Calculations on Y₅MgAg₄ in P4/mmm with DFT-r2SCAN yield a plasma frequency of 4.2 eV, a ⟨v_F²⟩^(1/2) of 0.48 ×10⁶ m/s, a sum of the spin-up and spin-down DOS at the Fermi energy of 0.70 per eV per atom, an electron-phonon interaction constant λel-ph of 0.39, a transport EPC parameter of 0.44 and an energy below which phonons contribute 50% of the transport coupling constant λtr of 8.6 meV. Calculations on CoPd2Zn in P4mm with MACE-MPA-0 (machine-learned potential) (remark: without LO-TO splitting) yield an ω_max(Γ) of 215 1/cm.